DFT results

SrMgH4 (space group Cmc21) / the RPA on formation and cohesion (on r2SCAN's orbitals) / cohesive energy by the RPA 2.52 eV per atom / formation energy by the RPA -0.48 eV per atom